RhTeI (space group P2_1/m, No. 11) | r2SCAN+rVV10 shifted to the HSE06 gap | calculated excess of the optical onset over the energy gap 0.30 eV | lowest photon energy with direct absorption coefficient α_dir ≥ 10 μm⁻¹ 1.64 eV | direct contribution to the absorption coefficient at 589 nm 32 per μm | limiting efficiency of a 0.5-micrometre-thick solar cell based on the direct absorption spectrum 24.3 %
Tl2MnSnCl6 (space group R-3, No. 148), (11-20) facet, film 7.4 angstroms in thickness | HSE12 (remark: not the ground state) | calculated energy band gap 4.5 eV
Sr2AgSbO6 (space group P21/c), at 600 K | r²SCAN | median MFP of heat-carrying phonons 9.6 nm | median speed of heat-carrying phonons 2.7 km s⁻¹ | median τph (heat carriers) 3.1 ps
B8 BaO, (11-24) facet, top layer BaO, then BaO, from the bulk band edges | r²SCAN | surface ionization potential (IP) 3.2 eV [measured: BaO (Fm-3m): surface ionisation energy = 5 eV (photoemission threshold)]
Ta3Te2 (space group I4/mmm, No. 139) | r2SCAN+D4 (remark: with spin-orbit coupling) | energy above the lowest-energy combination of other phases 32 meV atom⁻¹
HfNCl (space group R-3m, No. 166), point defect H_i | the study of a defect in HSE06 (with r2SCAN+rVV10's lattice and size correction) | HSE06 defect acceptor level above the VBM 2.22 eV | deepest defect level from the nearest band edge (HSE06) 0.99 eV | HSE06 donor level of Hi below the conduction band minimum 0.99 eV | HSE06 defect formation energy of interstitial hydrogen in the +1 charge state (Fermi level at the VBM, H2 gas reservoir) -0.33 eV
β-Ga2O3, Fe_Ga-Zr_Ga complex | HSE | E_bind (energy cost of separating the pair) for Fe_Ga^0 + Zr_Ga^+ → (Fe_Ga–Zr_Ga)^+ 0.05 eV | E_bind (energy cost of separating the pair) for Fe_Ga^- + Zr_Ga^+ → (Fe_Ga–Zr_Ga)^0 0.64 eV
Li2Ga2SiS6 (space group Cc) | r²SCAN | E_f -1.1 eV per atom
ScHfFe2 (space group P4/mmm, No. 123) | r²SCAN | magnetic moment 0.0 Bohr magnetons per atom
Ru3Au5 (space group P3m1, No. 156) | r²SCAN | mass density 16.66 g/cm³ | energy above the lowest-energy combination of other phases 106 meV atom⁻¹ | cohesion energy 4.39 eV per atom | DOS at the Fermi level 0.44 per eV per atom
amorphous TiAlOx (Ti:Al = 79:21) | r2SCAN+rVV10 (remark: a learned potential made the glass) | ρ 3.749 g/cm³ | modulus of elasticity 131.752 GPa | avg. CN of cations 5.444 | average nearest-neighbor bond length 1.922 angstrom | E_form -3.270 eV per atom
HoCrO4 (space group I41/a) | r2SCAN+U | chromium electric field gradient (Vzz) -4.27 ×10²¹ V/m² | electric field gradient asymmetry η at the chromium nucleus 0.00 | Cr NQCC (absolute value) 15.5 MHz | max. NQR freq. (Cr) 7.74 MHz | oxygen electric field gradient (Vzz) 5.25 ×10²¹ V/m² | electric field gradient asymmetry η at the oxygen nucleus 0.68
Li3TmAs2 (space group P-3m1) | r²SCAN (remark: 4f levels left out) | energy above hull (E_hull) 1 meV atom⁻¹ | mass density 5.54 g/cm³
FeCuSb (space group P4/nmm, No. 129) | r²SCAN | nearest-neighbour bond length d(Fe–Cu) 2.62 angstrom | nearest-neighbour bond length d(Cu–Sb) 2.67 angstrom
ZrFeAl4 (space group Pmma, No. 51) | r²SCAN | log-log slope of magnetic moment versus volume 6.64 | bulk modulus of elasticity 112 GPa
V2Mo2O11 (space group P1, No. 1) | r2SCAN+rVV10 | magnetic moment 0.0 Bohr magnetons per atom